First-principles data

Formula & Space group & Functional & Result \\
\hline
In$_4$Ga & P4/nbm & DFT-r2SCAN & gallium 4p occupation number per atom 2.2; band center ε_4p − E$_F$ of occupied Ga states -3.46 eV \\
PdSnSb & P2$_1$/c & DFT-r2SCAN & antimony 5s occupation number per atom 1.7; band center ε_5s − E$_F$ of occupied Sb states -9.42 eV; antimony 5p occupation number per atom 3.3; band center ε_5p − E$_F$ of occupied Sb states -3.06 eV \\
Cr2AgAu9 & P4/mmm & DFT-r2SCAN & chromium 3d occupation number per atom 5.0; band center ε_3d − E$_F$ of occupied Cr states -1.47 eV; silver 4d occupation number per atom 9.9; band center ε_4d − E$_F$ of occupied Ag states -4.57 eV; gold 5d occupation number per atom 9.7; band center ε_5d − E$_F$ of occupied Au states -4.53 eV \\
La$_3$Y$_3$Al$_{22}$ & Cm & DFT-r2SCAN & aluminum 3p occupation number per atom 2.1; band center ε_3p − E$_F$ of occupied Al states -3.52 eV \\
Hf$_4$Ni$_3$Al$_{16}$ & P4/mmm & DFT-r2SCAN & hafnium 5d occupation number per atom 3.4; band center ε_5d − E$_F$ of occupied Hf states -2.97 eV; nickel 3d occupation number per atom 9.0; band center ε_3d − E$_F$ of occupied Ni states -3.08 eV; aluminum 3p occupation number per atom 2.2; band center ε_3p − E$_F$ of occupied Al states -4.26 eV \\
ScPuF$_6$ & Fm$\bar{3}$m & r2SCAN+U & fluorine 2p occupation number per atom 5.5; barycentre of the filled part of the F 2p band referenced to the valence band edge E$_v$ -5.29 eV \\
Ca$_2$Ag$_3$ & R$\bar{3}$m & DFT-r2SCAN & silver 4d occupation number per atom 9.9; band center ε_4d − E$_F$ of occupied Ag states -5.05 eV \\
TaNi$_4$Ag & F$\bar{4}$3m & DFT-r2SCAN & tantalum 5d occupation number per atom 4.1; band center ε_5d − E$_F$ of occupied Ta states -3.13 eV; nickel 3d occupation number per atom 8.8; band center ε_3d − E$_F$ of occupied Ni states -2.22 eV; silver 4d occupation number per atom 9.7; band center ε_4d − E$_F$ of occupied Ag states -5.65 eV \\
Na$_2$TlGdI$_6$ & C2 & r2SCAN+rVV10 & iodine 5p occupation number per atom 5.4; barycentre of the filled part of the I 5p band referenced to the valence band edge E$_v$ -1.33 eV \\
GaCrRuO$_6$ & P4$_2$nm & r2SCAN+U & ruthenium 4d occupation number per atom 5.5; barycentre of the filled part of the Ru 4d band referenced to the valence band edge E$_v$ -4.41 eV; oxygen 2p occupation number per atom 4.8; barycentre of the filled part of the O 2p band referenced to the valence band edge E$_v$ -3.48 eV \\
FrZnNiF$_6$ & Imma & r2SCAN+U & zinc 3d occupation number per atom 9.9; barycentre of the filled part of the Zn 3d band referenced to the valence band edge E$_v$ -3.25 eV; nickel 3d occupation number per atom 7.9; barycentre of the filled part of the Ni 3d band referenced to the valence band edge E$_v$ -3.04 eV; fluorine 2p occupation number per atom 5.7; barycentre of the filled part of the F 2p band referenced to the valence band edge E$_v$ -2.78 eV \\
CoFe$_2$V$_3$(PO$_4$)$_6$ & P1 & r2SCAN+U & phosphorus 3p occupation number per atom 1.0; barycentre of the filled part of the P 3p band referenced to the valence band edge E$_v$ -6.62 eV; oxygen 2p occupation number per atom 5.0; barycentre of the filled part of the O 2p band referenced to the valence band edge E$_v$ -4.44 eV \\
D022 titanium trialuminide & I4/mmm & DFT-r2SCAN & titanium 3d occupation number per atom 3.1; band center ε_3d − E$_F$ of occupied Ti states -1.43 eV; aluminum 3p occupation number per atom 2.2; band center ε_3p − E$_F$ of occupied Al states -3.53 eV \\
Sr$_6$ScCr(BO$_3$)$_6$ & R$\bar{3}$ & r2SCAN+U & scandium 3d occupation number per atom 1.1; barycentre of the filled part of the Sc 3d band referenced to the valence band edge E$_v$ -3.50 eV; chromium 3d occupation number per atom 4.1; barycentre of the filled part of the Cr 3d band referenced to the valence band edge E$_v$ -1.96 eV; boron 2p occupation number per atom 1.0; barycentre of the filled part of the B 2p band referenced to the valence band edge E$_v$ -4.65 eV \\
LaZnAl & Pnma & DFT-r2SCAN & aluminum 3p occupation number per atom 2.6; band center ε_3p − E$_F$ of occupied Al states -2.01 eV \\
C$_{22}$H$_{18}$N$_2$O$_4$ & P$\bar{1}$ & r2SCAN+rVV10 & carbon 2p occupation number per atom 2.8; barycentre of the filled part of the C 2p band referenced to the valence band edge E$_v$ -4.84 eV; hydrogen 1s occupation number per atom 0.7; barycentre of the filled part of the H 1s band referenced to the valence band edge E$_v$ -5.89 eV; oxygen 2p occupation number per atom 4.7; barycentre of the filled part of the O 2p band referenced to the valence band edge E$_v$ -3.58 eV \\